Crystal, Symmetry, System, Method, Result
BiKF₆, P4₂/mcm, -, r2SCAN meta-GGA, crystallographic density Dx 4.28 g/cm³; E_hull (compound itself excluded from the hull) 5 meV atom⁻¹; cohesive energy Ec 3.43 eV per atom
InAlPAs, P3m1, -0.75% biaxial strain in the (0001) plane, DFT (PBEsol), GH 34.34 GPa; isotropic Young's modulus in the Voigt–Reuss–Hill (VRH) scheme 89.01 GPa; elastic stiffness constant C11 123.3 GPa; elastic stiffness constant C12 53.48 GPa; elastic stiffness constant C13 39.01 GPa